Calculations on Ta2CAs (P63/mmc, #194) with r²SCAN yield a magnetic moment of 0.00 μB/formula unit.

Calculations on γ-V2Pb3O8 with r²SCAN yield a magnetic moment of 0.00 μB per formula unit.

With r2SCAN+rVV10, we obtain for cubic ZrN a magnetic moment of 0.00 μB per formula unit.

With r2SCAN+rVV10, we obtain for PHF4 (Fmm2, #42) a magnetic moment per formula unit of 0.00 μB.

Calculations on PbSnW2O8 (P1) with r2SCAN+rVV10 yield a total magnetic moment per formula unit of 0.00 μB.

With r²SCAN, we obtain for Be2CuF6 (C2/m, #12) (remark: the magnetic order is undecided) a net moment per formula unit of 1.00 μB.

Calculations on ZrCuF6 (P21/c, #14) with HSE (remark: another spin order may be lower) yield a net magnetic moment per formula unit of 1.00 μB.

With r²SCAN, we obtain for FeAl (P4/mmm) a magnetic moment per formula unit of 0.00 μB.

With r²SCAN, we obtain for KCuUS3 (Cmcm) a total spin moment of 2.00 μB/formula unit.

Calculations on V3TaSe8 (P-6m2, #187) with r2SCAN+rVV10 yield a total magnetic moment of 1.73 μB/formula unit.

Calculations on HfAl2MgN4 (Pc, #7) with HSEsol yield a net moment per formula unit of 0.00 μB.

With GGA-PBE, we obtain for ReMoSe4 (P-6m2, #187) a magnetic moment per formula unit of 0.19 μB.

Calculations on RbClO4 (P4/nbm, #125) with r²SCAN yield a net magnetic moment of 0.00 μB per formula unit.

With r²SCAN, we obtain for Pb2PtHf4Na (I4/mcm, #140) a total spin moment per formula unit of 0.34 μB.

Calculations on MnNiO3 (Cmmm, #65) with r2SCAN+U yield a magnetic moment per formula unit of 2.0 μB.

With r2SCAN+rVV10, we obtain for NpAc2Rb3S6 (C2/m, #12) a net magnetic moment of 0.00 μB per formula unit.